Computed values

crystal; space group; method; result; measured
MgSiO3; R3c; GGA-PBEsol; static εr 12.9; MgSiO3 (phase not stated): static permittivity = 6 (ceramic, at 1 MHz)
InCu7O4; C2/m; GGA-PBEsol; calculated smallest valence-to-conduction band gap at the same k-point 0.451 eV; -